r2SCAN+rVV10 run on C9H11BBrF4FeO2Sb [P-1], 121Sb Mössbauer spectroscopy finished: isomer shift against InSb (Sb) = 1.02 mm/s, quadrupole coupling (Sb) = -22.42 mm/s, field gradient Vzz (Sb) = 51.1 ×10²¹ V/m², field gradient's asymmetry (Sb) = 0.32
r2SCAN+rVV10 run on MgCaSrSbAs [Cmc21], 121Sb Mössbauer spectroscopy finished: isomer shift against InSb (Sb) = 1.58 mm/s, quadrupole coupling (Sb) = 3.58 mm/s, field gradient Vzz (Sb) = -8.17 ×10²¹ V/m², field gradient's asymmetry (Sb) = 0.83